Compound & Functional & Result \\
\hline
Fm-3m Pt(111) on P-3m1 MgBr2(0001) & r2SCAN+rVV10 & minimum atom–atom distance between film and substrate 3.16 angstrom; interfacial dipole 0.930 eV \\
grossite CaAl₄O₇(100) with a rutile RuO₂(101) overlayer & r2SCAN+rVV10 & minimum atom–atom distance between film and substrate 1.86 angstrom; interfacial dipole 0.71 eV \\
Pm-3m NdZn(100) on R-3m CuCrO2(1-102) & r2SCAN+rVV10 & minimum atom–atom distance between film and substrate 2.06 angstrom; interfacial dipole -1.25 eV \\
monoclinic InTaO₄(010) with a bcc Nb(110) overlayer & r2SCAN+rVV10 & minimum atom–atom distance between film and substrate 2.10 angstrom; interfacial dipole 1.01 eV \\
tetragonal FeF₂(110) with a hexagonal Mg(10-10) overlayer, fit 3 & r2SCAN+rVV10 & minimum atom–atom distance between film and substrate 1.90 angstrom; interfacial dipole -0.548 eV \\
orthorhombic Ag₂O₃(110) with a tetragonal YB₄(100) overlayer & r2SCAN+rVV10 & minimum atom–atom distance between film and substrate 1.38 angstrom; interfacial dipole -2.76 eV \\
C2/c SrAl4O7(001) on F-43m InSb(110) & r2SCAN+rVV10 & minimum atom–atom distance between film and substrate 2.10 angstrom; interfacial dipole -0.217 eV \\
P63/m LaBr3(10-11) on Fd-3m Ge(100) & r2SCAN+rVV10 & minimum atom–atom distance between film and substrate 2.69 angstrom \\
trigonal HfS₂(0001) with a hexagonal Ti₅Si₃(0001) overlayer & r2SCAN+rVV10 & minimum atom–atom distance between film and substrate 2.39 angstrom; interfacial dipole -2.40 eV \\
spinel ZnAl₂S₄(100) with a cubic Nb₃Pt(100) overlayer & r2SCAN+rVV10 & minimum atom–atom distance between film and substrate 2.48 angstrom; interfacial dipole -0.629 eV \\
I4/mcm W5Si3(100) on P4/nmm BaHI(001) & r2SCAN+rVV10 & minimum atom–atom distance between film and substrate 2.83 angstrom; interfacial dipole 0.35 eV \\
palmierite-type Ba₃P₂O₈(0001) with an orthorhombic NiFe₂O₄(011) [spinel (111)] overlayer & r2SCAN+rVV10 & minimum atom–atom distance between film and substrate 2.80 angstrom; interfacial dipole 1.78 eV \\
trigonal SiO₂(01-11) with an orthorhombic CaCl₂(010) overlayer & r2SCAN+rVV10 & minimum atom–atom distance between film and substrate 2.04 angstrom \\
orthorhombic SrBi₂Ta₂O₉(100) with a cubic Cu₃NbSe₄(100) overlayer & r2SCAN+rVV10 & minimum atom–atom distance between film and substrate 2.03 angstrom \\
phase III KNO₃(11-20) with a WC-type MoP(10-11) overlayer & r2SCAN+rVV10 & minimum atom–atom distance between film and substrate 2.13 angstrom; interfacial dipole 1.41 eV \\
orthorhombic NdRhO₃(100) with an orthorhombic Pd₃B(001) overlayer & r2SCAN+rVV10 & minimum atom–atom distance between film and substrate 1.35 angstrom; interfacial dipole 0.637 eV \\
tetragonal InPS₄(100) with a fcc Pt(100) overlayer & r2SCAN+rVV10 & minimum atom–atom distance between film and substrate 2.23 angstrom; interfacial dipole -0.07 eV \\
Pm-3m NiAl(111) on P-31m SrSb2O6(10-11) & r2SCAN+rVV10 & minimum atom–atom distance between film and substrate 1.72 angstrom; interfacial dipole -0.715 eV \\
tetragonal AgAlSe₂(101) with a cubic CoSi₂(110) overlayer & r2SCAN+rVV10 & minimum atom–atom distance between film and substrate 2.40 angstrom; interfacial dipole 0.280 eV \\
cuprite Cu₂O(110) with a cubic NiAl(110) overlayer & r2SCAN+rVV10 & minimum atom–atom distance between film and substrate 1.85 angstrom \\
cubic LaP(100) with a body-centered tetragonal In(110) overlayer & r2SCAN+rVV10 & minimum atom–atom distance between film and substrate 2.59 angstrom; interfacial dipole 0.629 eV \\
P63/mmc MnAs(10-10) on I41/amd BaCu2O2(001) & r2SCAN+rVV10 & minimum atom–atom distance between film and substrate 1.88 angstrom; interfacial dipole 1.91 eV \\
cubic PbSe(110) with a cubic YB₁₂(110) overlayer & r2SCAN+rVV10 & minimum atom–atom distance between film and substrate 2.05 angstrom \\
tetragonal BiOF(001) with a cubic Si(100) overlayer & r2SCAN+rVV10 & minimum atom–atom distance between film and substrate 1.83 angstrom; interfacial dipole 1.79 eV \\